Pd₅Cu₂Ag₂ intermetallic (space group No. 2) by r²SCAN -> ωp 4.31 eV, root-mean-square Fermi velocity 3.98 ×10⁵ m/s, ρλ 13.3 ×10⁻¹⁶ Ω m², ωp,min 3.65 eV, maximum plasma frequency 4.75 eV, figure of merit ρλ along the optimal transport axis 11.1 ×10⁻¹⁶ Ω m²
rubidium cerium cadmium sulfide (Rb₃Ce₃CdS₈) (space group No. 166) by r2SCAN+rVV10 -> ωp 0.14 eV, root-mean-square Fermi velocity 0.13 ×10⁵ m/s, ρλ 376 ×10⁻¹⁶ Ω m², ωp,min 0.02 eV, maximum plasma frequency 0.17 eV, figure of merit ρλ along the optimal transport axis 253 ×10⁻¹⁶ Ω m²
Y2Au2Ga3 (space group C2/m) by r²SCAN -> ωp 4.08 eV, root-mean-square Fermi velocity 6.40 ×10⁵ m/s, ρλ 19.9 ×10⁻¹⁶ Ω m², ωp,min 3.59 eV, maximum plasma frequency 4.61 eV, figure of merit ρλ along the optimal transport axis 16.0 ×10⁻¹⁶ Ω m²
LaBi₂ intermetallic (space group No. 65) by r2SCAN+rVV10 -> ωp 4.49 eV, root-mean-square Fermi velocity 7.60 ×10⁵ m/s, ρλ 20.3 ×10⁻¹⁶ Ω m², ωp,min 3.06 eV, maximum plasma frequency 5.63 eV, figure of merit ρλ along the optimal transport axis 13.8 ×10⁻¹⁶ Ω m²
lithium lanthanum rhodium arsenide (LiLa₂Rh₄As₃) (space group No. 115) by r²SCAN -> ωp 2.54 eV, root-mean-square Fermi velocity 3.53 ×10⁵ m/s, ρλ 30.3 ×10⁻¹⁶ Ω m², ωp,min 1.82 eV, maximum plasma frequency 2.84 eV, figure of merit ρλ along the optimal transport axis 24.8 ×10⁻¹⁶ Ω m²
Mg₃TiPt₁₂ intermetallic (space group No. 123) by r²SCAN -> ωp 4.57 eV, root-mean-square Fermi velocity 3.96 ×10⁵ m/s, ρλ 10.2 ×10⁻¹⁶ Ω m², ωp,min 3.76 eV, maximum plasma frequency 4.93 eV, figure of merit ρλ along the optimal transport axis 8.79 ×10⁻¹⁶ Ω m²
cesium rubidium copper chloride (CsRb₂Cu₂Cl₆) (space group No. 12) by r2SCAN+U+rVV10 -> ωp 0.77 eV, root-mean-square Fermi velocity 1.15 ×10⁵ m/s, ρλ 101 ×10⁻¹⁶ Ω m², ωp,min 0.06 eV, maximum plasma frequency 1.33 eV, figure of merit ρλ along the optimal transport axis 34.1 ×10⁻¹⁶ Ω m²
calcium aluminum nitride (Ca₄Al₂N) (space group No. 141) by r²SCAN -> ωp 2.47 eV, root-mean-square Fermi velocity 4.61 ×10⁵ m/s, ρλ 38.6 ×10⁻¹⁶ Ω m², ωp,min 1.67 eV, maximum plasma frequency 2.78 eV, figure of merit ρλ along the optimal transport axis 29.4 ×10⁻¹⁶ Ω m²
Co₃Ga₄ intermetallic (space group No. 12) by r²SCAN -> ωp 2.67 eV, root-mean-square Fermi velocity 4.03 ×10⁵ m/s, ρλ 34.9 ×10⁻¹⁶ Ω m², ωp,min 2.33 eV, maximum plasma frequency 2.85 eV, figure of merit ρλ along the optimal transport axis 31.4 ×10⁻¹⁶ Ω m²
In₃Sn intermetallic (space group No. 71) by r²SCAN -> ωp 9.16 eV, root-mean-square Fermi velocity 13.5 ×10⁵ m/s, ρλ 8.35 ×10⁻¹⁶ Ω m², ωp,min 7.93 eV, maximum plasma frequency 10.15 eV, figure of merit ρλ along the optimal transport axis 7.00 ×10⁻¹⁶ Ω m²
ScZr₂Ru₂ intermetallic (space group No. 63) by r²SCAN -> ωp 3.78 eV, root-mean-square Fermi velocity 4.91 ×10⁵ m/s, ρλ 17.8 ×10⁻¹⁶ Ω m², ωp,min 2.43 eV, maximum plasma frequency 4.37 eV, figure of merit ρλ along the optimal transport axis 12.8 ×10⁻¹⁶ Ω m²
tantalum iron nitride (Ta₃FeN) (space group No. 63) by r²SCAN -> ωp 2.41 eV, root-mean-square Fermi velocity 2.31 ×10⁵ m/s, ρλ 22.7 ×10⁻¹⁶ Ω m², ωp,min 2.16 eV, maximum plasma frequency 2.70 eV, figure of merit ρλ along the optimal transport axis 18.6 ×10⁻¹⁶ Ω m²
TaV₃Ga₂ intermetallic (space group No. 12) by r²SCAN -> ωp 2.25 eV, root-mean-square Fermi velocity 2.35 ×10⁵ m/s, ρλ 24.6 ×10⁻¹⁶ Ω m², ωp,min 2.13 eV, maximum plasma frequency 2.35 eV, figure of merit ρλ along the optimal transport axis 23.1 ×10⁻¹⁶ Ω m²
ScCu₃Al₂ intermetallic (space group No. 194) by r²SCAN -> ωp 4.73 eV, root-mean-square Fermi velocity 6.89 ×10⁵ m/s, ρλ 15.4 ×10⁻¹⁶ Ω m², ωp,min 2.75 eV, maximum plasma frequency 5.46 eV, figure of merit ρλ along the optimal transport axis 11.4 ×10⁻¹⁶ Ω m²
Mg7Pd2Zn (space group P3m1) by r²SCAN -> ωp 6.08 eV, root-mean-square Fermi velocity 8.89 ×10⁵ m/s, ρλ 12.4 ×10⁻¹⁶ Ω m², ωp,min 5.73 eV, maximum plasma frequency 6.25 eV, figure of merit ρλ along the optimal transport axis 11.7 ×10⁻¹⁶ Ω m²
scandium chromium manganese carbide (ScCrMnC₂) (space group No. 12) by r²SCAN -> ωp 2.22 eV, root-mean-square Fermi velocity 2.61 ×10⁵ m/s, ρλ 27.9 ×10⁻¹⁶ Ω m², ωp,min 1.20 eV, maximum plasma frequency 3.29 eV, figure of merit ρλ along the optimal transport axis 12.9 ×10⁻¹⁶ Ω m²